| Compound | Symmetry | System | Method | Remark | Result |
|---|---|---|---|---|---|
| LiCAF | P-31c, no. 163 | - | BLYP | - | bulk modulus B0 64 GPa |
| K2Pt(H2O2)(CN)4 | C2/c, no. 15 | - | r²SCAN shifted to the HSE06 gap | - | calculated absorption threshold measured from the band-gap energy 0.00 eV; direct absorption onset at α = 10 μm⁻¹ 2.46 eV; coefficient of direct absorption for 589 nm light 0.00 per μm; theoretical maximum power conversion efficiency of a 0.5 μm thick solar cell from direct absorption 13.5 % |
| TlGaSSe | C2/m, no. 12 | uniaxially strained by +1.5% along [100] | DD-r²SCANH | - | calculated lowest direct band-gap energy E_dir 1.419 eV |
| BaMgBiH | P4/nmm, no. 129 | - | DFT (PBEsol) | - | hole effective mass mh* harmonically averaged over directions 0.220 m_e; Hill-averaged shear modulus GH 23.50 GPa; isotropic Young's modulus in the Voigt–Reuss–Hill (VRH) scheme 57.02 GPa; elastic stiffness c11 79.73 GPa; elastic stiffness c12 15.85 GPa |
| Pnma TiSi(110) on Fm-3m BaO(100) | - | - | r²SCAN+rVV10 | this method failed a lab check: work of separation | work of separation (WoS) 1.27 J/m2 |
| Pb3Yb4O12 | P-1, no. 2 | - | DFT (r2SCAN) | - | average volume per atom 13.5 Å³/atom |
| murdochite-type Mg6MnO8 | - | uniaxially strained by -0.5% along [001] | PET-OMat-S (machine-learned potential) | - | E_strained − E_unstrained 0.165 meV per atom; uniaxial stress (tension positive) -1.045 GPa |
| β-Sr2SiO4 | P21/c | - | hybrid DFT (HSE06) | - | calculated bandgap 6.31 eV |
| beta-gallium oxide | - | defect pair of Li incorporated on the Ga sublattice and Li incorporated on the Ga sublattice (Li_Ga–Li_Ga) | PBE0 | - | metastable (−/2−) level relative to the valence band maximum 2.57 eV; metastable (2−/3−) level relative to the valence band maximum 2.55 eV |
| half-Heusler LiCdP | F-43m | - | AM05 | - | formation energy -0.45 eV/atom |
| V4N | Pm-3m, no. 221 | +1% isotropic strain within the (110) plane | DFT (r2SCAN) | - | electronic DOS in a window of about ±0.2 eV centered on the Fermi energy 1.054 states/eV per atom; E_strained − E_unstrained -1.956 meV per atom; direction-averaged in-plane stress σip (positive for tension) -2.135 GPa |
| Ga4GeSb2Te | I-42m, no. 121 | 300 K | r²SCAN+rVV10 | - | lattice thermal conductivity (κl) along [100] 14 W/(m K); lattice thermal conductivity κl in the b direction 14 W/(m K); κL along c 12 W/(m K) |